Calculated properties

| Crystal | Symmetry | Case | Theory | Remark | Result |
|---|---|---|---|---|---|
| CaLaAgSn | F-43m, #216 | - | r²SCAN | - | single-crystal elastic constant C11 80.3 GPa; single-crystal elastic constant C12 36.0 GPa; single-crystal elastic constant C44 28.6 GPa |
| KLaI4 | P4/mmm, #123 | - | r²SCAN | - | formation energy per atom -1.83 eV atom⁻¹ |
| MgHgS2 | P3m1, #156 | - | r2SCAN with HSE06 band edges | - | p-type doping limit above the VBM 0.18 eV; n-type pinning energy below the conduction band minimum -0.33 eV |
| C7H5IO2 | P21 | - | r2SCAN+D3(BJ) | - | effective mass of electrons 4.07 m₀ |
| Cm InGa3N4(010) [wurtzite (11-20)] on Cmcm Ta3N5(110) | - | - | r2SCAN+rVV10 | - | ideal work of separation 1.74 J m⁻²; shortest distance across the interface 1.92 Å; potential step due to the interface dipole -0.45 eV |
| CaNbPd6 | P4/mmm | - | r²SCAN | - | K_0 147 GPa |
| Cu6InSn | Pmm2, #25 | - | r²SCAN | metallic, and in good metals electrons carry most of the heat | K/μ 2.79; v_l 4.48 km s⁻¹; transverse elastic wave velocity v_t 2.20 km s⁻¹; mean sound velocity v_m 2.48 km s⁻¹; Θ_D 306 K; glass limit of κ_lat 0.85 W/(m K) |
| Ti2MnRh | Fm-3m, #225 | - | r²SCAN | - | bare Drude plasma energy 3.26 eV; energy of the lowest plasmon mode 10.21 eV; solar absorptance α_s (opaque) 40 %; visible light transmission (VLT) through a 10 nm film 9 %; average interband ε₂ between 800 and 2500 nm 31 |
| Na2YScTe4 | P2/m, #10 | - | GGA-PBEsol | - | transverse wave speed c_T in a polycrystalline solid 2.034 km s⁻¹; elastic Debye temperature θ_D 217.8 K |
| Zn4S3Te | R3m, #160 | -4.5% uniaxial strain along [0001], other dimensions held | PET-OMAD-S (machine-learned potential) | - | lowest zone-center optical phonon frequency (negative if imaginary) 34.20 cm^-1 |
| InRhF6 | C2/m | - | r2SCAN+rVV10 | - | u_rms(F) along a at 298 K 0.124 Å; square root of the b-axis mean-square displacement of F at 298 K 0.136 Å; square root of the c-axis mean-square displacement (MSD) of F at 298 K 0.128 Å |
| Ca2Pt3O8 | R-3m, #166 | hole carriers | r2SCAN with spin–orbit coupling | The undoped crystal's own electrons and holes change the coefficient by 10 μV/K or more up to 10¹⁸ per cm³ at 900 K, and the second set's often at heavier doping and lower temperature too. Those values hang on the gap, and on giving electrons and holes the same relaxation time. r2SCAN usually makes a gap too narrow. HSE06 gives these bands a gap of 2.98 eV | peak relaxation-time-normalized power factor at 300 K 6.4 ×10¹⁰ W/(m K² s); peak relaxation-time-normalized power factor at 600 K 11 ×10¹⁰ W/(m K² s); peak relaxation-time-normalized power factor at 900 K 12 ×10¹⁰ W/(m K² s) |